Calculated properties

crystal & space group & case & theory & result & experiment \\
\hline
yttrium iridium silicide Y$_{3}$Ir$_{3}$Si$_{2}$ & Pnma, orthorhombic & - & DFT (r2SCAN) & DOS at E$_{F}$ with SOC 0.51 per eV per atom; cohesive energy with SOC 6.18 eV/atom & - \\
HoVO$_{4}$ (holmium orthovanadate) & I4$_{1}$/amd, tetragonal & - & DFT (r2SCAN) & density 5.92 g cm⁻³; energy relative to competing phases -193 meV atom⁻¹ & - \\
potassium thallium gold iodide KTlAu$_{2}$I$_{4}$ & I222, orthorhombic & - & DFT (LDA) & calculated band gap 2.5 eV & - \\
YAgO2 & P63/mmc & at 4 GPa & DFT (r2SCAN) & min. optical phonon freq. at Γ (imag. as negative) 20.07 cm^-1; ε$_{∞}$ (isotropic average) 4.671; mean long-wavelength refractive index 2.161; refractive index difference n$_{e}$ − n$_{o}$ -0.073 & - \\
3C-SiC & F-43m & - & DD-r²SCANH & energy by which the lowest direct gap exceeds the band gap with the DD-r2SCANH functional 3.51 eV & - \\
half-Heusler BiCoHf & - & - & DFT (r2SCAN) & Fröhlich α (electrons) 0.438; E$_{b}$ (electron polaron) 14 meV; polaron-renormalized electron effective mass 1.5 mₑ; hole Fröhlich coupling constant 0.285; binding energy of the hole polaron 9.3 meV; polaron mass for holes 0.67 mₑ & - \\
scheelite-type SrMoO4 & I41/a & - & r²SCAN+U & density 4.69 g cm⁻³; energy relative to competing phases -251 meV atom⁻¹ & density 4.662 g/cm³ (298 K) \\
β-zinc diphosphide & - & $\mathrm{v_{Zn}}^{0}$, in the zinc-rich limit, 4e position at fractional coordinates 0.08, 0.25, 0.39 & DFT (r2SCAN) & defect formation energy (no ionic relaxation) 2.99 eV; ΔM$_{tot}$ 0.0 μB & - \\